Computed values

DFT (r2SCAN) run on MgGa2GeO6 (P-1) finished: enthalpy of formation = -2.2 eV atom⁻¹
DFT (r2SCAN) run on ZrAgIn (P63/mmc) finished: enthalpy of formation = -0.2 eV atom⁻¹
r²SCAN+rVV10 run on C14H17BF2N4 (P-1) finished: enthalpy of formation = -0.3 eV atom⁻¹
r²SCAN+SOC run on Y4HfZrZn6 (C2/m) finished: enthalpy of formation = -0.3 eV atom⁻¹
r²SCANh run on D022 NbAl3 (I4/mmm) finished: enthalpy of formation = -0.5 eV atom⁻¹
DFT (r2SCAN) run on BaW2O4(PO4)2 (P21/c) finished: enthalpy of formation = -2.5 eV atom⁻¹
OFR2 run on Ti3Mo5 (Cmmm) (remark: doubtful: it includes the strain energy of another functional's geometry) finished: enthalpy of formation = -0.1 eV atom⁻¹
MS2 run on K2SnSeTe (P21/m) finished: enthalpy of formation = -0.9 eV atom⁻¹
hybrid DFT (HSE06) run on Sr2MgV2O8 (R-3m) finished: enthalpy of formation = -2.8 eV atom⁻¹
DFT (LDA) run on Ca2La4Mn2ON (I4/mmm) (remark: doubtful: it includes the strain energy of another functional's geometry) finished: enthalpy of formation = -0.6 eV atom⁻¹
revPBE+D3 run on ScOs2 (P63/mmc) finished: enthalpy of formation = -0.4 eV atom⁻¹
DFT (r2SCAN) run on Cr5Ir6Ga (Immm) finished: enthalpy of formation = -0.3 eV atom⁻¹
DFT (r2SCAN) run on PbZr3O4F6 (Fm-3m) finished: enthalpy of formation = -3.7 eV atom⁻¹
DFT (r2SCAN) run on LiAgTiF6 (P-31c) finished: enthalpy of formation = -3.0 eV atom⁻¹
DFT-PBEsol run on Mg3Pd6Ga2Sb (I4/mmm) finished: enthalpy of formation = -0.6 eV atom⁻¹
DFT (r2SCAN) run on Zr2ZnGa2 (Fdd2) finished: enthalpy of formation = -0.6 eV atom⁻¹